Sn4PdRh2 (C2/m, #12) was studied in r2SCAN, where its abs. cross section per particle volume (small sphere in water, 400–700 nm) equals 15 μm²/μm³ and its abs. cross section per particle volume (small sphere in water, 700–1350 nm) equals 4.5 μm²/μm³.
Within r2SCAN, BaAs2F12 (P1, #1) is found to have a powder d_eff of 0.25 pm/V, a largest second-harmonic generation d coefficient for all-parallel polarisations of 0.40 pm/V and a Miller's delta of 0.218 pm/V.
WMoMn2P4 (P-6m2) was studied in r2SCAN, where its Mn–P nearest-neighbor distance equals 2.37 angstrom, its Mo–P nearest-neighbor distance equals 2.46 angstrom and its W–P nearest-neighbor distance equals 2.46 angstrom.
a-Ca19.8O56.1Al19Si2.7Mg2.4 was studied in r2SCAN+rVV10 (remark: a learned potential made the glass), where its harmonic heat capacity at 100 K equals 0.286 J/(g K), its harmonic heat capacity at 150 K equals 0.452 J/(g K), its harmonic heat capacity at 200 K equals 0.583 J/(g K), its harmonic heat capacity at 250 K equals 0.683 J/(g K), its harmonic heat capacity at 300 K equals 0.759 J/(g K) and its harmonic heat capacity at 400 K equals 0.862 J/(g K).
Within r2SCAN, Sn3Ba9N2 (P-3m1, #164) (remark: has imaginary modes; without LO-TO splitting) is found to have a top zone-centre optical mode of 340 1/cm.
Within G0W0 from r2SCAN, with spin-orbit coupling where it matters, at 300 K, InSbTe (Pnma) is found to have an electron DOS effective mass (G0W0) of 0.53 m0.
Al3Pd2Sc2 (C2/m, #12) was studied in r2SCAN, where its 11 component of the elastic stiffness tensor in Voigt notation equals 154 GPa, its 12 component of the elastic stiffness tensor in Voigt notation equals 84.9 GPa, its 13 component of the elastic stiffness tensor in Voigt notation equals 79.8 GPa, its 22 component of the elastic stiffness tensor in Voigt notation equals 200 GPa, its 23 component of the elastic stiffness tensor in Voigt notation equals 89.1 GPa and its 33 component of the elastic stiffness tensor in Voigt notation equals 180 GPa.
chalcopyrite CuBSe2 (I-42d) was studied in r2SCAN + SOC, where its Seebeck coefficient Sa of the undoped material at 900 K equals -354 uV/K and its thermoelectric power of the undoped crystal parallel to the c axis at 900 K equals -203 uV/K.